Within r2SCAN+U, NiO$_2$ in R-3m is found to have a unit-cell volume (hexagonal axes, Z = 3) of 92.43 Å³.